Task: estimate the SevenNet-0 (machine-learned potential) result for PdPtNi2Si4 (Pm).
Answer: unit cell volume 110.4 Å³ and number of atoms in the cell 8